Computed values

r2SCAN gives Ba4Ir3C5 (space group C2/m, #12) a unit cell volume (24 atoms) of 512.9 Å³ and a volume per atom of 21.37 Å³.
r²SCAN+rVV10 predicts that Hf2TiMnAl3 (space group P6mm) (remark: doubtful) has a cell volume V of 119.9 Å³, a number of formula units Z of 1 and a volume per atom of 17.13 Å³.